{"formula": "F6NO2Sb", "sg": "No. 65", "xc": "r2SCAN meta-GGA", "remark": "doubtful", "direction-averaged hole mass m_h (harmonic mean) [m_0]": 4.443}
{"formula": "ZnGaF5", "sg": "Immm", "case": "+3% uniaxial strain along [100], other dimensions held", "xc": "r2SCAN meta-GGA", "direction-averaged hole mass m_h (harmonic mean) [m_0]": 1.803, "axial stress under uniaxial loading (tensile positive) [GPa]": 6.386}
{"formula": "Fe2GeHf", "sg": "No. 225", "xc": "TASK", "direction-averaged hole mass m_h (harmonic mean) [m_0]": 0.280}
{"formula": "Al6N5As", "sg": "R3", "xc": "r2SCAN meta-GGA", "direction-averaged hole mass m_h (harmonic mean) [m_0]": 0.847}
{"formula": "C2H6N10O2", "sg": "No. 2", "case": "at a pressure of 1.5 GPa", "xc": "GLLB-SC", "remark": "doubtful", "direction-averaged hole mass m_h (harmonic mean) [m_0]": 3.421}
{"formula": "ordered In2Se2.5S0.5", "sg": "No. 6", "xc": "AM05", "remark": "doubtful", "direction-averaged hole mass m_h (harmonic mean) [m_0]": 0.710}
{"formula": "Cs2ScAgH6", "sg": "Fm-3m", "xc": "BEEF-vdW", "remark": "doubtful", "direction-averaged hole mass m_h (harmonic mean) [m_0]": 1.150}
{"formula": "YNiSb", "sg": "F-43m", "case": "+0.8% biaxial strain in the (001) plane", "xc": "DFT-LDA", "remark": "doubtful: the gap is so narrow that the bands may be inverted", "direction-averaged hole mass m_h (harmonic mean) [m_0]": 0.270}
{"formula": "MgHgZnSSe2", "sg": "Cc", "xc": "r2SCAN+D4", "remark": "doubtful", "direction-averaged hole mass m_h (harmonic mean) [m_0]": 0.366}
{"formula": "SrTl2O2", "sg": "R-3m", "xc": "r2SCAN+rVV10", "direction-averaged hole mass m_h (harmonic mean) [m_0]": 0.686}
{"formula": "Cl4LiLu", "sg": "No. 88", "xc": "r2SCAN meta-GGA", "remark": "doubtful", "direction-averaged hole mass m_h (harmonic mean) [m_0]": 2.052}
{"formula": "Ag2CaCl6Sn", "sg": "No. 146", "xc": "DFT (PBEsol)", "remark": "doubtful", "direction-averaged hole mass m_h (harmonic mean) [m_0]": 1.388}